Simulation summary

[r²SCAN] FeNi4Sn4 in P63/mmc, No. 194: formation enthalpy = -0.12 eV atom⁻¹
[r²SCAN] In2Ga4AsP3Sb2 in C2, No. 5: formation enthalpy = -0.31 eV atom⁻¹
[r2SCAN+rVV10] BaIn2PaCl8 in Pmmm: formation enthalpy = -2.00 eV atom⁻¹
[r²SCAN] TiIrGa5 in P4/mmm: formation enthalpy = -0.41 eV atom⁻¹
[WC] Cd2Zn3S2Se3 in Imm2, No. 44: formation enthalpy = -0.64 eV atom⁻¹
[r²SCAN] MgIr2Al in Fm-3m: formation enthalpy = -0.76 eV atom⁻¹
[vdW-DF2] CuScS2 in P-4m2, No. 115: formation enthalpy = -1.46 eV atom⁻¹
[r2SCAN+rVV10] SrAu3Sb2 in P-1: formation enthalpy = -0.46 eV atom⁻¹
[r²SCAN] VCoB in Cmcm, No. 63: formation enthalpy = -0.54 eV atom⁻¹
[MACE-MPA-0 (machine-learned potential)] Ca2ZrSnN4 in P2/m: formation enthalpy = -0.96 eV atom⁻¹
[SCAN+rVV10] AlGaSeS in Pm, No. 6 (remark: doubtful: the cell isn't fully relaxed): formation enthalpy = -0.83 eV atom⁻¹
[r2SCAN+rVV10] LiHgTl3Sb4 in P-43m, No. 215: formation enthalpy = 0.00 eV atom⁻¹